| crystal | symmetry | system | method | result |
|---|---|---|---|---|
| intermetallic La6Mg5Sn | Cmmm | - | r²SCAN | average partial charge on lanthanum by Bader partitioning 0.79 e; average partial charge on magnesium by Bader partitioning -0.56 e; average partial charge on tin by Bader partitioning -1.94 e |
| Sr3Cr2HfO9 | C2 | - | r²SCAN+U | average spin moment per Cr atom including induced moments 2 μ_B |
| La2Cu2O2TeS | P4mm | Te vacancy, in the growth that favours it most | r²SCAN with HSE06 band edges | charge-state +2 formation energy (E_F at the VB maximum) 1.24 eV; charge-state 0 formation energy (E_F at the VB maximum) 2.10 eV |
| CdI2-type ZrTe2 | - | - | r²SCAN+rVV10 | V/N 31 A^3/atom |
| silver zinc tin sulfide Ag2ZnSnS4 | Pc | - | r²SCAN+D3(BJ)-ATM | directionally averaged hole effective mass (harmonic mean) 0.422 m_0 |
| monolayer MoSi2N4 on Re(0001) | - | - | r²SCAN+rVV10 | rigid work of separation 0.500 J m-2; monolayer–substrate separation 3.17 Å; contact work function 5.05 eV; E_vac(with sheet) − E_vac(without sheet) -1.24 eV |
| intermetallic YTa6Sn6 | P6/mmm | - | r²SCAN | 400–700 nm absorption cross section per volume of a sphere in water in the small-particle limit 13 μm²/μm³; 700–1350 nm absorption cross section per volume of a sphere in water in the small-particle limit 4.5 μm²/μm³ |
| Gd3WO6Cl3 | P63/m | - | r²SCAN | Gd-projected mean phonon frequency 113 cm-1; W-projected mean phonon frequency 203 cm-1; O-projected mean phonon frequency 456 cm-1; Cl-projected mean phonon frequency 188 cm-1 |
| kotoite-type Cd3(BO3)2 | - | (010) face, O-terminated, with B, 2 O and 3 Cd beneath | r²SCAN | outward relaxation of surface O atoms relative to the slab center -0.15 Å |
| MnNiCu2 | I-4m2 | - | r²SCAN | imaginary part of the dielectric constant due to interband transitions at 3 eV 14; imaginary part of the dielectric constant due to interband transitions at 5 eV 6.7 |
| double perovskite Ba2ScNbO6 | - | - | r²SCAN | energy above hull (E_hull) 0.0 meV atom⁻¹; E_coh per atom 6.58 eV per atom; crystal density 6.04 g/cc |
| LaCrUO6 | P-31c | - | r²SCAN+U | V/N 14 A^3/atom |